D024 ZrPd3 in P63/mmc | optB86b-vdW | lattice constant a 5.640 Å | c-axis lattice parameter 9.268 Å; vs experimental value: a = 5.61 Å (hP16)
GeSi3O8 in P3221, hole carriers | HSE06 + SOC (remark: The holes are so heavy that they may hop rather than move in bands, which the calculation assumes) | 300 K Seebeck coefficient when doped to 1e+18 carriers per cubic centimeter 776 uV/K | 300 K Seebeck coefficient when doped to 1e+19 carriers per cubic centimeter 577 uV/K | 300 K Seebeck coefficient when doped to 1e+20 carriers per cubic centimeter 380 uV/K | 300 K Seebeck coefficient when doped to 1e+21 carriers per cubic centimeter 194 uV/K